Computed values

We ran r2SCAN meta-GGA on Cu2CdGeSe3S (Cm, no. 8) and found that its electron Frohlich coupling is 0.117, its electron polaron binding is 2.9 meV, its electron polaron mass is 0.065 m_e, its hole Frohlich coupling is 0.361, its hole polaron binding is 8.9 meV and its mean longitudinal polar phonon is 25 meV.
We ran r2SCAN meta-GGA on BiO2 (I41/amd, no. 141) and found that its field gradient Vzz (Bi) is 3.59 ×10²¹ V/m², its field gradient's asymmetry (Bi) is 0.00, its quadrupole coupling size (Bi) is 36.7 MHz, its highest NQR line (Bi) is 6.11 MHz, its field gradient Vzz (O) is -10.6 ×10²¹ V/m² and its field gradient's asymmetry (O) is 0.17.